Calculated properties

Compound; Space group; Case; Method; Remark; Result; experimental value
orthorhombic MgMoO₄; #33; -; r2SCAN+U; -; enthalpy of formation -2.35 eV per atom; MgMoO4 (C2/m): formation enthalpy -335.5 kcal/mol (298 K)
2H-Se₂W; -; Sn atom occupying a Se lattice site; r2SCAN+rVV10 with HSE06 band edges; -; emission linewidth at 300 K for electron capture by the 0 charge state 0.20 eV; -
cubic Cs₂F₆KRh; #225; -; r2SCAN; -; "dimensionless Fröhlich coupling strength for electrons 10.0; average LO phonon energy 26 meV"; -
VPt6Au; P4/mmm; -; r2SCAN; -; "vanadium 3d density of states at the Fermi energy per eV per vanadium atom 1.55; platinum 5d density of states at the Fermi energy per eV per platinum atom 1.00; gold 5d density of states at the Fermi energy per eV per gold atom 0.32"; -
tetragonal As₃CsMn₄; #123; -; r2SCAN; -; mean atomic volume 23.8 Å3/atom; -
glassy Ge₅Te₈₈Se₇; -; -; r2SCAN+rVV10; "a learned potential made the glass; its conductivities tend to be high"; "Cahill minimum lattice thermal conductivity at 300 K 0.23 W m-1 K-1; high-temperature limit of the Cahill-Pohl minimum thermal conductivity 0.23 W m-1 K-1; compressional wave velocity 2.17 km/s; transverse sound velocity vt 1.15 km/s"; -
orthorhombic Al₃MoTi₂; #65; -; PBEsol; -; "lowest optical phonon frequency at Γ (imaginary shown as negative) 187.2 cm⁻¹; electron-phonon coupling constant λ 0.397; electronic MFP λe (T = 300 K) 5.959 nm"; -
cubic InY₂Zn; #225; -; BEEF-vdW; -; enthalpy of formation -0.43 eV per atom; -